Simulation summary

| crystal | space group | system | method | remark | result |
|---|---|---|---|---|---|
| Ni2Ti3Hf | Cmcm, No. 63 | - | r²SCAN | - | DOS(EF) 0.88 per eV per atom |
| Sn5In14S26 | Cm, No. 8 | - | r²SCAN | - | calculated direct band gap with SOC 0.91 eV |
| NaMo2P3O12 | C2, No. 5 | - | r2SCAN+U and HSE06 | - | highest longitudinal-optic (LO) polar mode frequency 1250 cm^-1 |
| Ag5SF4 | I4/m | - | r²SCAN | - | magnetic moment per atom 0.00 μ_B/atom |
| In2K3Br5 | I4/mmm, No. 139 | neutral indium-on-potassium antisite (site 1 of 2), pure-element reservoirs, 30-atom supercell | GGA-PBEsol | - | E_f 2.40 eV |
| Ti3MnO8 | P6_3mc, No. 186 | - | r2SCAN+U | - | mean Mn spin moment together with the spin it induces in its surroundings 3 Bohr magnetons |
| PuYNa2O4 | P2/m, No. 10 | - | r2SCAN+U | - | energy above the convex hull 20 meV per atom; crystal density 6.36 g/cm³ |
| PdCoO2(01-12) (R-3m)/BaPbO3(100) (Imma) stack | - | - | r2SCAN+rVV10 | - | minimum interfacial distance 1.77 angstrom; interface dipole potential -0.70 eV |
| TaS2/HfSe2 monolayer contact | - | - | r2SCAN+rVV10 with HSE06 band edges | this method failed a lab check: a barrier's change between two contacts, against spectra | φBn 1.111 eV; φBp 0.025 eV |
| CuCo2Fe8 | C2/m, No. 12 | (20-1) face | r²SCAN | - | surface formation energy 2.43 J/m2 |
| CsCl-type OsTi | - | - | HSE06+SOC | - | ratio of electrical conductivity to relaxation time at room temperature without doping 210 ×10¹⁸ per Ω m s; ratio of electrical conductivity to relaxation time at 600 K without doping 210 ×10¹⁸ per Ω m s; ratio of electrical conductivity to relaxation time at 900 K without doping 210 ×10¹⁸ per Ω m s |
| 4H-SiC | - | complex of carbon-site phosphorus and carbon-site chlorine | HSE | Cl_C–P_C(+4) may not be converged | Eb (positive = bound) for Fermi energy at the valence band edge -1.31 eV |
| B1 ScS | - | under uniaxial strain of +1.2% in the [110] direction | LDA | - | lowest ω_opt(Γ) (< 0 if imaginary) 335.5 cm^-1 |
| Sn3Hf2S6Se4 | P3m1, No. 156 | - | r2SCAN+D3(BJ) | - | harmonic mean of the directional hole effective masses 0.346 m0 |
| Cu3Pd4As2 | P-3m1, No. 164 | - | r²SCAN | - | mean net atomic charge of Pd from Bader analysis -0.20 e; mean net atomic charge of Cu from Bader analysis 0.22 e; mean net atomic charge of As from Bader analysis 0.06 e |
| CuRaSi2O6 | I4/mmm, No. 139 | - | r²SCAN | - | energy above the convex hull 0.0 meV per atom; cohesive energy per atom 5.85 eV atom⁻¹; crystal density 5.11 g/cm³; formation enthalpy with spin-orbit coupling -2.671 eV atom⁻¹ |
| Ir2LaP2 | I4/mmm, No. 139 | external pressure of 6 GPa | r²SCAN | without LO-TO splitting | highest Γ-point phonon frequency 420 cm^-1 |
| MoNpO4 | Cmmm, No. 65 | - | r2SCAN+U | - | average Bader volume of Np 15.2 Å3; average Bader volume of Mo 12.7 Å3; average Bader volume of O 13.0 Å3 |
| ZrHf3O2S2 | P3m1, No. 156 | - | r²SCAN | - | crystal density 10.48 g/cm³; mean distance to the closest neighbouring atom 2.398 angstrom; length of lattice vector a 3.177 angstrom; cell parameter along the c axis 13.10 angstrom; average of the 6 shortest interatomic distances from the O site 2.349 angstrom |
| FeMo2Se4 | P-1 | - | r²SCAN | - | single-crystal elastic constant C45 1.3 GPa; single-crystal elastic constant C46 -0.7 GPa; single-crystal elastic constant C56 -0.6 GPa |
| SnEuTeO6 | P312, No. 149 | for T = 600 K | r²SCAN | - | 100 × F_cubic/F_harmonic at classical thermal displacements 24; four-phonon scattering as a percentage of all scattering of heat-carrying phonons 8; wave-like tunneling share of κL in percent 11 |
| CuHf3O | Cmcm, No. 63 | (010) face | r2SCAN+rVV10 | - | electron work function 3.78 eV |
| GaPd2Zr | P6_3/mmc, No. 194 | - | PET-MAD-S 1.6 (machine-learned potential) | - | ΔEf -0.81 eV atom⁻¹ |
| TlNi2Pd | P4/mmm, No. 123 | - | GGA-PBEsol | - | density of electronic states g(E) within roughly 0.2 eV on either side of the Fermi level 1.101 states/eV per atom; average Fermi velocity 2.307 10⁵ m/s; spin polarization near EF -44.52 %; GH 52.39 GPa; Young's modulus E in the Hill approximation 142.1 GPa; elastic stiffness c11 219.3 GPa |